Task: estimate the r2SCAN+rVV10 result for SrCdBiI (R-3m).
Answer: volume of the conventional unit cell (hexagonal axes) 889.4 Å³ and number of formula units Z 6

Task: estimate the PBEsol result for Pb₃ZrPtO₇ (lead zirconium platinum oxide) (I4mm).
Answer: volume of the conventional unit cell 345.2 Å³ and number of formula units Z 2

Q: What does r2SCAN give for AcCuS₂ (actinium copper sulfide) (Pnma)?
A: The volume of the unit cell (16 atoms) is 359.5 Å³.

Task: estimate the PBEsol result for Hf₃ZrNb₂N₆ (hafnium zirconium niobium nitride) (P3m1).
Answer: volume of the unit cell 134.5 Å³ and number of formula units Z 1